Computed values

- Sr4Pd2Bi5 (space group P2/m): r2SCAN+rVV10 convex hull distance ΔE_hull 82 meV per atom, cohesive energy 3.44 eV per atom, density of states at the Fermi energy 0.39 per eV per atom, γ_band 10.0 mJ/(mol K²), density 7.75 g cm⁻³, E_form (SOC) -0.763 eV per atom
- Rb2ZrAs2S6 (space group P-3): r2SCAN+rVV10 molar heat capacity at constant volume at 50 K 97 J/(mol K), molar heat capacity at constant volume at 100 K 168 J/(mol K), molar heat capacity at constant volume at 200 K 232 J/(mol K), molar heat capacity at constant volume at 298 K 253 J/(mol K), molar heat capacity at constant volume at 600 K 268 J/(mol K), molar heat capacity at constant volume at 1000 K 273 J/(mol K)
- FeCo10Ni (space group Pmm2), at 20 GPa: PBEsol+DMFT Sommerfeld constant 129.6 mJ/(mol K²)
- Y₃Co₂Zn (space group P4/mmm), (110) slab, 9.4 Å film: PBEsol+DMFT Sommerfeld constant 12.924 mJ/(mol K²)
- amorphous Zr67Ti33: r2SCAN (remark: a learned potential made the glass; some cells are partly ordered) DOS at EF 1.2 per eV per atom, bare band specific-heat coefficient γb 3.5 ×10⁻⁴ k_B/K per atom
- CaLa2As2 (space group P4/mbm): r2SCAN+rVV10 convex hull distance ΔE_hull 11 meV per atom, cohesive energy 4.82 eV per atom, density of states at the Fermi energy 0.31 per eV per atom, γ_band 3.60 mJ/(mol K²), density 5.63 g cm⁻³
- SrFeSn₃ (space group Fmm2): PBEsol+DMFT Sommerfeld constant 21.140 mJ/(mol K²)
- Nb₂Co₃Ga₂ (space group R3m): r2SCAN convex hull distance ΔE_hull 66 meV per atom, cohesive energy 4.97 eV per atom, density of states at the Fermi energy 0.23 per eV per atom, γ_band 3.85 mJ/(mol K²), density 8.53 g cm⁻³